DFT results

With r2SCAN+rVV10, we obtain for the 189Os Mössbauer spectrum of TlOsOBr4 [C2/m] an Os IS (vs. 189Ir source) of 0.46 mm/s.
With r²SCAN, we obtain for the 189Os nuclear gamma resonance (NGR) spectrum of OsNbLiGe [F-43m] an Os IS (vs. 189Ir source) of -0.34 mm/s and a signed quadrupole coupling constant (QCC) of Os of 0.00 mm/s.
Calculations on the 189Os nuclear gamma resonance (NGR) spectrum of OsY2NaO6 [P21/c] with r²SCAN yield an Os IS (vs. 189Ir source) of -0.18 mm/s.
Calculations on the 189Os nuclear gamma resonance (NGR) spectrum of Ag2OsSc8 [C2/m] with r²SCAN yield an Os IS (vs. 189Ir source) of -1.93 mm/s.
With r2SCAN+rVV10, we obtain for the 189Os nuclear gamma resonance (NGR) spectrum of OsRb2Br6 [I4/mmm] an Os IS (vs. 189Ir source) of 1.02 mm/s.
Calculations on the 189Os nuclear gamma resonance (NGR) spectrum of OsCs4O6 [R-3c] with r²SCAN yield an Os IS (vs. 189Ir source) of -2.64 mm/s.
Calculations on the 189Os nuclear gamma resonance (NGR) spectrum of OsBaH9 [P63/mmc] with r²SCAN yield an Os IS (vs. 189Ir source) of -0.73 mm/s.
Calculations on the 189Os nuclear gamma resonance (NGR) spectrum of OsBaO5 [Imm2] with r²SCAN yield an Os IS (vs. 189Ir source) of -3.14 mm/s.